Computed values

Tb$_2$O$_2$Se (terbium oxyselenide) (P$\bar{3}$m1); r2SCAN shifted to the HSE06 gap; refractive index perpendicular to the c axis at 589 nm 2.31; c-axis refractive index at 589 nm 2.34
C$_5$H$_5$NIBr (P$\bar{1}$); r2SCAN+rVV10 shifted to the HSE06 gap; refractive index at 589 nm in a direction 43° from the a axis 1.70; index of refraction at 19° to the b-axis for a wavelength of 589 nm 2.02; refractive index at 589 nm at 29° to the c axis 2.21